First-principles data

At the HISS level, rhombohedral ZnBe2N2 in R-3m shows a theoretical band gap by HISS of 2.18 eV and a theoretical excess of the least direct gap over the band gap by HISS of 1.42 eV.